DFT results

| compound | symmetry | method | result |
|---|---|---|---|
| K2CeAcSe4 | P2/m, no. 10 | HSE06 | calculated bandgap 3.12 eV |
| Ta5Re3 | P4/mmm, no. 123 | r2SCAN | net magnetization 0.00 μ_B/atom |